DFT results

We ran DFT (r2SCAN) on tetragonal Hf4 N4 V1 [I4/m, no. 87] and found that its resistivity times mean free path along worst axis is 26.8 ×10⁻¹⁶ Ω m² and its spin polarisation of current is -41 %.